Calculated properties

Within DFT-LDA, Cd<sub>2</sub>Hg<sub>2</sub>SnS<sub>5</sub> in No. 44 is found to have an atomic volume of 25.9 Å³/atom. Within HSE06 with spin–orbit coupling, holes in the valence band of Cd<sub>4</sub>OS<sub>3</sub> in No. 31 is found to have a maximum S²σ/τ at room temperature for abs(S) ≥ 100 μV/K of 10 ×10¹⁰ W/(m K² s).